Calculated properties

PBE+D3(BJ) predicts that trigonal NbReS₃Te in P3m1 has a volume of the conventional unit cell of 117.9 Å³ and a number of atoms in the cell of 6.
SevenNet-l3i5 (machine-learned potential) predicts that orthorhombic Co₂MgSi in Immm has a volume of the conventional unit cell of 93.19 Å³ and a number of formula units Z of 2.
PET-OMat-S (machine-learned potential) gives tetragonal Sr₂CoWO₆ in I4/m a volume of the conventional unit cell (20 atoms) of 258.4 Å³.
LDA gives AgO4I in I-42m a volume of the conventional unit cell (Z = 2) of 170.9 Å³.